Simulation summary

A neutral Pd self-interstitial in Sn$_{4}$PdPt (P4/mmm, no. 123) (24-atom host supercell) was studied in rev-vdW-DF2, where its density of states within about 0.4 eV of the Fermi level equals 0.429 states/eV per atom.
RhSr$_{2}$ (Fm$\bar{3}$m, no. 225) was studied in hybrid DFT (HSE06), where its density of states within about 0.4 eV of the Fermi level equals 0.631 states/eV per atom.